First-principles data

According to an independent-particle absorption spectrum (r2SCAN, shifted to HSE06's gap), rhombohedral lanthanum aluminate (R-3c) has a calculated absorption onset relative to the band gap of 0.44 eV, an optical anisotropy Δn (589 nm) of 0.017 and a RI at 589 nm of 2.05. In experiments on it, the refractive index is 2 (single crystal, at 611 nm). According to an independent-particle absorption spectrum (r2SCAN+rVV10, shifted to HSE06's gap), Zn5O8H8Br6 (P-1) has a calculated absorption onset relative to the band gap of 0.09 eV, an optical anisotropy Δn (589 nm) of 2.245 and a RI at 589 nm of 2.70. At the an independent-particle absorption spectrum (r2SCAN+rVV10, shifted to HSE06's gap) level, Rb2Te2 (P63/mmc) shows a calculated absorption onset relative to the band gap of 0.03 eV, an optical anisotropy Δn (589 nm) of 1.066 and a RI at 589 nm of 2.39. At the an independent-particle absorption spectrum (r2SCAN+rVV10, shifted to HSE06's gap) level, SnAl2MgS5 (P-3m1) shows a calculated absorption onset relative to the band gap of 0.84 eV, an optical anisotropy Δn (589 nm) of 0.292 and a RI at 589 nm of 3.15. According to an independent-particle absorption spectrum (r2SCAN, shifted to HSE06's gap), B-type yttrium oxide (gap: HSE06, wavelength: 420, thickness: 500) has a calculated absorption onset relative to the band gap of 0.35 eV, a RI at 420 nm of 2.01 and an optical anisotropy Δn (420 nm) of 0.044. Measurements on it find a refractive index of 1.97 (B-type, at 589 nm, only one index listed). At the an independent-particle absorption spectrum (r2SCAN+rVV10, shifted to G0W0's gap) level, ordered Ga0.5Al0.5Sb (I-42d) shows a calculated absorption onset relative to the band gap of 0.18 eV, an optical anisotropy Δn (589 nm) of 0.007 and a RI at 589 nm of 4.19.